Simulation summary

HfTaMo intermetallic (No. 38) was studied in r²SCAN, where its density of states at the Fermi level equals 0.91 per eV per atom.